DFT results

Ce3Y5N8 (R-3m, No. 166) was studied in r2SCAN, where its cell volume V (hexagonal axes) equals 733.9 Å³, its number of atoms in the cell equals 48 and its volume per atom equals 15.29 Å³. ordered AlSe0.75S0.25 (P3m1, No. 156) was studied in r²SCAN+D3(BJ), where its unit cell volume equals 384.5 Å³, its number of atoms in the cell equals 16 and its volume per atom equals 24.03 Å³. Within optB88-vdW, SnGe3 (P-4m2) is found to have a unit cell volume of 109.0 Å³ and a number of atoms in the cell of 4. Within SevenNet-l3i5 (machine-learned potential), SrZnAlSi2 (P3m1, No. 156) is found to have a conventional cell volume of 113.9 Å³, a number of formula units Z of 1 and a volume per atom of 22.79 Å³. Within PBE+D3(BJ), Al2GaN2As (P3m1, No. 156) is found to have a unit cell volume of 82.44 Å³ and a number of atoms in the cell of 6. Within SevenNet-0 (machine-learned potential), Mn3Ga (Pm-3m, No. 221) is found to have a cell volume (4 atoms) of 50.08 Å³ and a volume per atom of 12.52 Å³. wurtzite InN (P63mc) was studied in PBEsol, where its unit cell volume equals 62.00 Å³ and its number of atoms in the cell equals 4. Sn4GeTe5 (I4, No. 79) was studied in HSE06, where its unit-cell volume equals 627.6 Å³ and its number of formula units Z equals 2. Ge3MoN3 (P63/mmc, No. 194) was studied in r2SCAN, where its unit-cell volume (Z = 2) equals 187.9 Å³. Mn2Au (P6222, No. 180) was studied in r2SCAN, where its unit cell volume equals 143.7 Å³ and its number of atoms in the cell equals 9. TaWCN (Cm, No. 8) was studied in PBE, where its cell volume (Z = 2) equals 86.34 Å³. K2AgAuH6 (I4/mmm, No. 139) was studied in PET-MAD-S 1.6 (machine-learned potential), where its cell volume V equals 277.7 Å³ and its number of formula units Z equals 2. Within vdW-DF2, In7AlP3Sb5 (P3m1, No. 156) is found to have a cell volume of 564.6 Å³ and a number of formula units Z of 1. B2 YZn (Pm-3m) was studied in r2SCAN, where its unit cell volume (2 atoms) equals 45.14 Å³. Within PBEsol, Li10CuAgO8 (C2/m, No. 12) is found to have a volume of the unit cell of 390.3 Å³ and a number of atoms in the cell of 40. Within r²SCAN+rVV10, C26H22N4O6 (P-1, No. 2) is found to have a conventional cell volume of 523.2 Å³ and a number of atoms in the cell of 58.